[r2SCAN+rVV10 with HSE06 band edges] Fm-3m CaF2(111)/R-3m GeSb2Te4(0001) interface: Ev(film) - Ev(substrate) = -5.53 eV, Ec(film) - Ec(substrate) = 3.73 eV
[r²SCAN] orthorhombic AlLa in Cmcm: Fermi-level density of states = 0.35 per eV per atom
[r2SCAN+U] tetragonal VTaSr2O6 in I4/m: root-mean-square displacement of Sr along one axis at 298 K = 0.083 angstrom, root-mean-square displacement of Ta along one axis at 298 K = 0.052 angstrom, root-mean-square displacement of V along one axis at 298 K = 0.055 angstrom, root-mean-square displacement of O along one axis at 298 K = 0.087 angstrom
[r²SCAN] monoclinic FeCa2N2 in C2/m: mean Bader basin volume V_Bader of Ca = 13.3 Å^3, mean Bader basin volume V_Bader of Fe = 17.8 Å^3, mean Bader basin volume V_Bader of N = 16.8 Å^3
[r2SCAN+rVV10 with HSE06 band edges] Sm3Au3Bi4 in I-43d, Sm vacancy, in the growth that favours it most: formation energy in the +3 charge state with the Fermi level at the valence band maximum = 2.27 eV, formation energy in the 0 charge state with the Fermi level at the valence band maximum = 2.07 eV, formation energy in the -1 charge state with the Fermi level at the valence band maximum = 2.21 eV, formation energy in the -3 charge state with the Fermi level at the valence band maximum = 2.83 eV
[HSE] orthorhombic AgYSe2 in P212121, Se-site vacancy, at (0.23, 0.59, 0.73), Wyckoff 4a (remark: further charges may be stable): transition level ε(2+/0) measured from the VBM = 0.86 eV, transition level ε(2+/0) measured down from the CBM = 1.20 eV
[r2SCAN+rVV10] Mg2Ga2TeS4 in P-3m1 (remark: without scattering by electrons; metallic, and in good metals electrons carry most of the heat; the lattice part leaves out scattering by electrons, so may be too high): r2SCAN-BTE κl ∥ a at room temperature = 8.10 W/m·K, lattice thermal cond. κ_latt ∥ b (T = 300 K, r2SCAN, Boltzmann eq.) = 8.10 W/m·K, phonon thermal conductivity along the c axis at room temperature from r2SCAN Boltzmann transport calculations = 1.10 W/m·K, average lattice thermal conductivity κL at room temperature without isotope scattering (Boltzmann transport equation, r2SCAN) = 5.87 W/m·K, highest directional κL at room temperature (r2SCAN+vdW) = 8.1 W/m·K
[r²SCAN] tetragonal SnAlAgS4 in I-4: band-gap shift per unit pressure = 80.8 meV/GPa, calculated dE_g/d ln V = -2.87 eV, calculated V(∂Eg^dir/∂V) = -0.95 eV, K = 35.5 GPa
[HSE] monoclinic Ca2MnO7P in Cm: calculated smallest valence-to-conduction band separation at the same k-point = 3.39 eV
[r2SCAN+rVV10] monoclinic SnCaI4 in C2/m: average net Bader charge per Ca atom = 1.52 e, average net Bader charge per Sn atom = 0.97 e, average net Bader charge per I atom = -0.62 e
[r2SCAN+rVV10 shifted to the HSE06 gap] rhombohedral Bi2AuCs5 in R-3m: ordinary refractive index at 589 nm = 3.32, c-axis refractive index at 589 nm = 5.31
[r2SCAN+rVV10] Im-3m K(110) on Pm-3m NdCd(100), fit 4: work of interfacial separation = 0.820 J m-2, shortest film–substrate distance = 3.36 angstrom, Φ(film) − Φ(substrate) = -1.63 eV
[r²SCAN] rhombohedral Al7Cu2Sc3 in R-3m: real part of the dielectric function at 633 nm = 0.28, ε2 at 633 nm = 28
[PBE0] cubic Sc2O3 in Ia-3, Mg on Sc's site next to a vacancy of Sc (remark: Mg_Sc–v_Sc(-4) may not be converged): transition level ε(-/4-) measured from the VBM = 2.54 eV
[rVV10] rhombohedral SnLi2I6 in R-3: orientationally averaged effective hole mass (harmonic average) = 0.443 m0, Voigt–Reuss–Hill shear modulus = 8.39 GPa, Hill Young's modulus EH = 21.69 GPa, C11 = 34.30 GPa, C12 = 12.44 GPa
[r2SCAN+U] triclinic Pd3FeBi2O8 in P-1, absolute temperature 300 K (remark: metallic, and in good metals electrons carry most of the heat; the lattice part leaves out scattering by electrons, so may be too high): κ_lat = 4.8 W/m·K, lattice thermal conductivity without isotope scattering = 4.8 W/m·K, κL at 100 nm grain size = 3.3 W/m·K, phonon thermal diffusivity Dph = 1.8 mm²/s, constant-volume volumetric heat capacity ρc_v = 2.62 MJ/(m³ K), anharmonic phonon linewidth as a percentage of phonon frequency (weighted by heat capacity) = 1.7
[HSEsol] CsPb2Po(CO3)F in R3m: ΔHf = -1.4 eV per atom
[LDA] tetragonal Mn2HfAs2 in I4/mmm, +1% biaxial strain parallel to (110): calculated bandgap = 0.0 eV
[r2SCAN+rVV10 shifted to the HSE06 gap] monoclinic NbLiI6 in C2/m: refractive index at 589 nm in a direction 25° from the a axis = 2.46, n (E ∥ b, λ = 589 nm) = 2.96, RI at 589 nm (46° from the c axis) = 3.38
[r2SCAN + spin-orbit coupling] W3FeB3 in Cmcm: magnetocrystalline anisotropy coefficient = 7.19 MJ/m³, magnetocrystalline anisotropy energy = 3.2 meV per magnetic atom, anisotropy field = 70 T, dimensionless magnetic hardness (κ) = 11.61, theoretical maximum energy product = 13 kJ/m³, spin magnetization = 0.26 T
[GGA-PBEsol] tetragonal potassium borohydride(001) surface in P42/nmc, 9.8-Å-thick slab: surface ionization energy = 6.6 eV
[r2SCAN with HSE06 band edges] T-YTaO4 in I41/a, Y vacancy, in the growth that favours it most (remark: further charges may be stable): formation energy in the -3 charge state with the Fermi level at the valence band maximum = 9.99 eV
[r²SCAN] fcc lanthanum: bulk modulus = 23 GPa [lab value: bulk modulus = 23.1 GPa (fcc)]
[r2SCAN shifted to the HSE06 gap] triclinic Sr2Sc2B4O11 in P-1: n∞ = 1.73, high-frequency dielectric constant ε∞ = 2.98, real refractive index (589 nm) = 1.75, long-wavelength Δn = 0.085, birefringence Δn at 589 nm = 0.089, Abbe number Vd = 58